[HISS] tetragonal intermetallic VRh₈ [I4/mmm], pressurized to 6 GPa (remark: doubtful: the average over energy may be far from the value at the Fermi level itself, and can even change the other way): density of states within about 0.2 eV of the Fermi energy = 0.615 states/eV per atom
[DFT-LDA] Ba2RuAlO6 [Fm-3m] (remark: not the ground state): density of states within about 0.4 eV of the Fermi energy = 0.421 states/eV per atom, spin polarization near the Fermi level = 5.35 %, largest atomic spin magnetic moment = 0.999 μ_B
[r²SCAN] cubic NaCa₄B₃N₆ [Im3̄m]: magnetic moment per atom = 0.0 μB/atom
[r²SCAN] monoclinic lanthanum ruthenium palladium carbide La₈RuPd₂C [P2/m], recoil-free γ-ray resonance absorption by ruthenium-99: Ru isomer shift relative to Ru metal = 0.42 mm/s, Ru quadrupole coupling constant = 0.28 mm/s, zz component of the Ru electric-field-gradient tensor in its principal axis system = 3.58 ×10²¹ V/m², Ru quadrupolar asymmetry parameter ηQ = 0.03
[r²SCAN] monoclinic intermetallic NiCu₂Zn [C2/m]: CIE L* = 82, color coordinate a* = 0.00, b* = 4, colour coordinate C* (CIELAB) = 4
[r2SCAN+rVV10] RuSi(110) grown on Th₃Sb₄(110): ideal work of separation = 2.47 J/m², shortest interatomic distance across the interface = 2.57 angstrom, interface dipole barrier = 0.934 eV
[HSE06+SOC] SrGa2Se4 [Cccm], electrons: largest ratio of power factor to scattering time at 300 K with a thermopower of at least 100 μV/K in magnitude = 2.4 ×10¹⁰ W/(m K² s), largest ratio of power factor to scattering time at 600 K with a thermopower of at least 100 μV/K in magnitude = 13 ×10¹⁰ W/(m K² s)
[r²SCAN] orthorhombic intermetallic Y₆Ru₅Cu [Immm]: average imaginary part of the interband relative permittivity (800–2500 nm) = 32
[r2SCAN+rVV10 with HSE06 band edges] SrCaTeSe [R3m], Fe on Ca's site, in the growth that favours it most: defect formation energy at mid-gap = 1.26 eV
[HSE06+SOC] GaSb/In0.9375Ga0.0625As on GaSb(001): conduction-band edge of the second layer above that of the first layer = -0.892 eV, valence-band edge of the first layer above that of the second layer = 0.544 eV, calculated energy gap of the first layer = 0.589 eV, calculated energy gap of the second layer = 0.241 eV
[HSE] tetragonal MgCdSi₂P₄ [I4̄]: calculated lowest direct bandgap = 2.11 eV, bandgap calculated with spin–orbit coupling (SOC) = 2.10 eV
[r²SCAN] tetragonal Ag₃H₂F [I4/mmm] (remark: without LO-TO splitting): maximum zone-center phonon frequency (no LO-TO splitting) = 1605 cm⁻¹
[r2SCAN shifted to the HSE06 gap] orthorhombic Ca₃TeO₄Br₂ [Amm2]: energy at which direct absorption first reaches 1 per micrometre = 5.47 eV, calculated offset of the absorption onset above the band gap = 0.78 eV, energy at which direct absorption first reaches 10 per micrometre = 5.67 eV, direct optical absorption coefficient α at λ = 589 nm = 0.00 per μm, ideal solar cell efficiency for a 0.5 μm thick absorber with direct absorption only = 0.0 %
[r2SCAN with HSE06 band edges] K2Zr(BO3)2 [R-3m], Al on Zr's site, in the growth that favours it most (remark: further charges may be stable): formation energy in the 0 charge state with the Fermi level at the valence band maximum = 1.69 eV, formation energy in the -1 charge state with the Fermi level at the valence band maximum = 3.16 eV
[r²SCAN] Ba6Pt2Se [R3]: unscreened plasma frequency = 1.37 eV, rms electron group velocity at EF = 2.19 ×10⁵ m/s, interconnect figure of merit ρλ = 62.6 ×10⁻¹⁶ Ω m², ωp,min = 1.37 eV, Drude plasma energy (maximum over directions) = 1.39 eV, ρ0λ along the best axis = 60.6 ×10⁻¹⁶ Ω m²
[HSE06+D3] rhombohedral LaClBrI [R3m]: mass per unit volume = 4.462 g/cm^3, mean NN distance = 3.076 angstrom, a = 4.810 angstrom, lattice parameter c = 21.24 angstrom, average distance from the Cl site to its 3 nearest neighbors = 2.778 angstrom